glassy TiO2, Bi_Ti defect, site-averaged by r2SCAN (remark: the same calculation in HSE06 failed its lab check; a learned potential made the glass) → (+/0) charge transition level above the VBM 1.46 eV, (0/-) charge transition level above the VBM 0.85 eV, (-/2-) charge transition level above the VBM 2.93 eV, (+/-) charge transition level above the VBM 1.16 eV